## CsGaSb2 (space group C2/c)
r2SCAN+rVV10 results
average electron effective mass: 0.43 m_0

## spinel trinickel tetrasulfide
BEEF-vdW, with its ensemble's spread results
formation enthalpy: -0.33 eV atom⁻¹
observed: formation enthalpy -301.2 kJ/mol (298 K)

## Ca2PbI6 (space group P-31m), nanosheet, 1 layer
r2SCAN+D3(BJ) results
cleavage energy Ecl: 0.17 J/m2

## SrPt2Zn9 (space group I4_1/amd)
r²SCAN results
plasma frequency: 3.51 eV
square root of the mean-square Fermi velocity: 3.72 ×10⁵ m/s
ρ0λ product: 17.3 ×10⁻¹⁶ Ω m²
lowest Drude plasma frequency: 3.43 eV
maximum plasma frequency: 3.68 eV
ρ × λ (best axis): 15.7 ×10⁻¹⁶ Ω m²

## Ca2Mg4Pd3Pt (space group Amm2)
PET-OMat-S (machine-learned potential) results
formation enthalpy: -0.64 eV atom⁻¹

## hexagonal MgB2 (10-10) grown on tetragonal BaAu2O4 (112)
r2SCAN+rVV10 results
d_min (film–substrate): 1.39 Å

## SrMg3Cu (space group P2_1/m), neutral Sr vacancy (V_Sr), 60-atom cell
v2-sregTM results
DOS within ~0.4 eV of EF: 0.545 states/eV per atom

## ordered Hf1.5Ti0.5Cu (space group P4mm)
r²SCAN results
reflectance at 450 nm: 55 %
reflectance at 550 nm: 55 %
reflectance at 633 nm: 55 %
reflectance at 650 nm: 55 %

## ordered Mg0.5Cd0.5Se (space group P-4m2), Se-on-Cd antisite (Se_Cd), in the growth that favours it most
r2SCAN+rVV10 with HSE06 band edges results
formation energy (charge +2, Fermi level at VBM): 0.67 eV
formation energy (charge +1, Fermi level at VBM): 0.96 eV
formation energy (charge 0, Fermi level at VBM): 1.69 eV
formation energy (charge -1, Fermi level at VBM): 3.66 eV
formation energy (charge -2, Fermi level at VBM): 5.65 eV

## bixbyite indium sesquioxide (space group Ia-3), Mo–Hf defect pair (Mo_In–Hf_In)
r²SCAN results
trap level Et − Ev (+3/+2): 1.38 eV

## Mn3SnC (space group Pm-3m)
r²SCAN results
formation enthalpy: -0.09 eV atom⁻¹

## CsLiS (space group P-6m2)
HSE06+BSE results
index of refraction at 589 nm (excitons included): 2.216

## CuAg2C3N3Se2S (space group Cm)
GGA-PBEsol results
polycrystalline longitudinal elastic wave velocity vl: 3.683 km/s
vt (polycrystal): 1.594 km/s
Debye temperature ΘD from the average sound velocity: 192.9 K

## La2Ag5Zn5 (space group Pmmm)
r²SCAN results
reflectance at 450 nm: 53 %
reflectance at 550 nm: 66 %
reflectance at 633 nm: 67 %
reflectance at 650 nm: 67 %

## YSH (space group P6_3/mmc)
vdW-DF-cx results
lowest zone-center optical phonon frequency (negative if imaginary): 132.8 cm^-1

## amorphous Si66Al14Ti12B8 oxide
r2SCAN+rVV10 results
remark: a learned potential made the glass
harmonic specific heat at 500 K: 0.963 J/(g K)
harmonic specific heat at 600 K: 1.03 J/(g K)

## Au2AlGaS4 (space group I-4)
r²SCAN results
lowest zone-center optical phonon frequency (negative if imaginary): -47.48 cm^-1

## Er3CuSiS7 (10-10) surface (space group P6_3), S-terminated, with S and Er beneath, from the bulk band edges
r²SCAN results
remark: 4f levels left out
surface IP: 5.87 eV

## W2SSeTe2 (space group P3m1)
r²SCAN results
remark: doubtful: it includes the strain energy of another functional's geometry
formation enthalpy: -0.35 eV atom⁻¹

## Pt2Ni3 (space group R-3m), Co substituting for Pt, 1 in 14
PBEsol+DMFT results
maximum long-time d-shell magnetic moment in the paramagnetic phase: 1.182 μB
maximum short-time (τ = 0) d-shell moment: 1.753 μB

## MgPtSn (space group F-43m)
r²SCAN results
shear modulus: 36 GPa
modulus of elasticity: 98 GPa

## Zn2Ge3O8 (space group C2/m)
r²SCAN results
centre wavenumber of the strongest Raman band: 698 cm^-1
% of total integrated Raman intensity in the dominant peak: 39
scattering efficiency of the strongest Raman line: 74 ×10⁻⁹ per cm per sr
Raman scattering efficiency integrated over the whole spectrum: 190 ×10⁻⁹ per cm per sr
average electronic dielectric constant: 3.73

## NaSn2Sb2 (space group R-3m)
r2SCAN+rVV10 results
remark: with most of the surface rearranged
weighted surface energy of the Wulff shape: 0.48 J/m2
relative area of the most exposed facet family in the Wulff construction: 52 %
Wulff shape flatness: 1
elongation of the Wulff shape: 1.12
sphericity of the Wulff shape: 0.94
formation energy ΔEf for a 5 nm crystallite: -0.088 eV atom⁻¹

## YCrW2O8 (space group P2/c)
r2SCAN+U results
magnetic polarization J: 0.41 T